compound; space group; functional; result
trigonal La2PbBr2; P-3m1; r²SCAN+rVV10 shifted to the HSE06 gap; "calculated onset above band gap 0.34 eV; onset of direct absorption at 10 per μm 0.99 eV; direct absorption at 589 nm 24 per μm; efficiency of an ideal solar cell 0.5 μm thick by direct absorption 10.8 %"
monoclinic NbAuS3; P2_1/m; r²SCAN+rVV10 shifted to the HSE06 gap; "calculated onset above band gap 0.18 eV; direct absorption at 589 nm 27 per μm; efficiency of an ideal solar cell 0.5 μm thick by direct absorption 14.8 %"